Simulation summary

With DFT (r2SCAN), we obtain for Hf2NiSi3 (Fmmm) a (ρλ)_max (worst transport axis) of 48.8 ×10⁻¹⁶ Ω m².
Calculations on Ta_Ga in monoclinic gallium(III) oxide (lattice site 4i, frac. coords [0.34, 0, 0.19]) with DD-RSH-CAM (remark: further charges may be stable) yield an E_ZPL (hole capture, initial charge +1) of 4.69 eV, a reorganisation energy λ for hole capture by a centre of charge +1 of 1.16 eV, a mean energy of the phonons coupled to hole capture by a centre of charge +1 of 77 meV, a Huang–Rhys factor S (lower bound, hole capture, q = +1) of 15.0, a classical hole capture barrier (q = +1) of 2.70 eV and a PL band maximum ħω_max for radiative capture of a VBM hole in charge state +1 of 3.53 eV.
Calculations on CoMoGe (Pnma) (under an applied pressure of 4 GPa) with DFT (r2SCAN) (remark: doubtful: the average over energy may be far from the value at the Fermi level itself, and can even change the other way) yield an electronic density of states near the Fermi level (within about 0.4 eV) of 0.829 states/eV per atom.
Calculations on InICl2 (C2/m) with r2SCAN+rVV10 yield a calculated Eg of 2.80 eV.
With DFT (r2SCAN), we obtain for Pd2ZrMg2 (Cmmm) a modulus of the zirconium nuclear quadrupole coupling e²Qq/h of 15.8 MHz, a maximum zirconium nuclear quadrupole resonance (NQR) frequency of 4.73 MHz, a palladium electric field gradient (Vzz) of -2.61 ×10²¹ V/m², an electric field gradient asymmetry η at the palladium nucleus of 0.34, a modulus of the palladium nuclear quadrupole coupling e²Qq/h of 41.7 MHz and a maximum palladium nuclear quadrupole resonance (NQR) frequency of 12.3 MHz.
Calculations on holes in hexagonal La2O3 (P-3m1) with PBEsol on HSE06 bands + spin-orbit coupling (remark: Along at least one direction, the mobility isn't converged; At their thermal speed the carriers would travel less than 0.5 nm between collisions, so transport in bands, which the calculation assumes, doesn't hold) yield a carrier drift mobility (300 K) of 3.3 cm² V⁻¹ s⁻¹, a μw (300 K) of 91 cm² V⁻¹ s⁻¹, a diffusivity at 300 K of 0.085 cm²/s, a τm(300 K) of 4.6 fs, a 300 K effective mass for conductivity calculations of 2.5 m_0 and a total density-of-states effective mass at 300 K of 9.1 m_0.
Calculations on Li6Eu2P5 (I4/mmm) with DFT (r2SCAN) yield a Eu 5d partial density of states at the Fermi level per eV per Eu atom of 0.12, a Eu 4f partial density of states at the Fermi level per eV per Eu atom of 0.98 and a P 3p partial density of states at the Fermi level per eV per P atom of 0.25.
With DFT (r2SCAN), we obtain for ordered Ba0.5Sr0.5Pd2 (F-43m) a barium electric field gradient (Vzz) of 0.00 ×10²¹ V/m², a strontium electric field gradient (Vzz) of 0.00 ×10²¹ V/m², a palladium electric field gradient (Vzz) of -13.7 ×10²¹ V/m², an electric field gradient asymmetry η at the palladium nucleus of 0.00, a modulus of the palladium nuclear quadrupole coupling e²Qq/h of 219 MHz and a maximum palladium nuclear quadrupole resonance (NQR) frequency of 65.8 MHz.
Calculations on AuAg4Pd4 (I4/mmm) with DFT (r2SCAN) yield a shear modulus μ of 42 GPa and a Young's modulus of elasticity of 114 GPa.
Calculations on Al3Te3I (Pnma) with r2SCAN+rVV10 yield a maximum phonon wavenumber of 432 1/cm, an average phonon frequency of 171 1/cm, a θD (from mean phonon frequency) of 329 K, a largest frequency gap in the phonon band structure of 59 1/cm, a ZPVE of 31.9 meV atom⁻¹ and a gravimetric heat capacity at constant volume (298 K) of 0.273 J/(g K).
With DD-r2SCANH, we obtain for ordered Cd0.25Hg0.25Zn0.5S (R3m) (uniaxial ε_[11-20] = -4.5%, ε⊥ = 0) a calculated lowest direct bandgap of 1.954 eV.
With DFT (r2SCAN), we obtain for MgBiBaF7 (P21/c) (at T = 300 K) a κL,a of 0.84 W/mK, a b-direction phonon thermal conductivity kph of 0.95 W/mK and a κph ∥ c of 0.86 W/mK.